Calculated properties

We ran DFT-HSE06 on Na2NpTaN4 (P2/m, No. 10) and found that its computed Eg^dir is 2.26 eV.
We ran DFT-HSE06 on HfZr2Ru3 (P4/mmm, No. 123) (-4.5% axial strain along [001] at fixed cross-section) and found that its density of states within about 0.2 eV of the Fermi energy is 0.203 states/eV per atom, its elastic strain energy is 47.50 meV atom⁻¹ and its tension-positive uniaxial stress is -20.67 GPa.
We ran r2SCAN+rVV10 on CeSCl (P2_1/c, No. 14) and found that its electron mass 8° off the c-axis is 8.5 m0 and its effective electron mass at 8° to the a* axis is 28 m0.
We ran DFT-r2SCAN on LuWO4 (P2/c) (at 5 GPa) and found that its lowest zone-center optical phonon frequency (negative if imaginary) is 93.87 1/cm.
We ran DFT-r2SCAN on NaSc2S3 (P6_3/mmc, No. 194) and found that its E_form is -2.04 eV atom⁻¹.
We ran DFT-r2SCAN on DyRu2P2 (I4/mmm, No. 139) and found that its bulk elastic modulus is 178 GPa.
We ran DFT-r2SCAN on Hf4GePN2 (P-6m2, No. 187) and found that its free-carrier plasma frequency is 4.66 eV, its √⟨v_F²⟩ is 7.21 ×10⁵ m/s, its λ × ρ0 is 16.7 ×10⁻¹⁶ Ω m², its min. plasma freq. is 3.27 eV, its largest principal plasma frequency is 5.22 eV and its ρλ along the most favorable axis is 13.2 ×10⁻¹⁶ Ω m².
We ran DFT-r2SCAN on amorphous Co43Fe23Y23P11 (remark: a learned potential made the glass) and found that its density is 6.553 g/cm^3 and its formation energy is -0.234 eV atom⁻¹.